GaCuRhNb [F4̄3m] | HSE06 | theoretical minimum direct energy gap 1.31 eV | theoretical energy gap including spin-orbit interaction 0.51 eV
Ir₂MoMg [P4/mmm], Ru on the Ir site (Ru_Ir), 1 in 16 | HSE06 | near-Fermi-level density of states (DOS, window half-width ≈ 0.4 eV) 0.447 states/eV per atom
Zr(0001)/Li₂O(110) | r²SCAN+rVV10 (remark: this method failed a lab check: a work of adhesion's change between two substrates) | work of separation 1.78 J m-2 | W_adh (upper limit 2 × metal surface energy) 1.78 J m-2 | Young–Dupré contact angle 95.2 °
(101̄1)-oriented Sb₇Te surface [R3m] | r²SCAN+rVV10 | surface energy 0.39 J m-2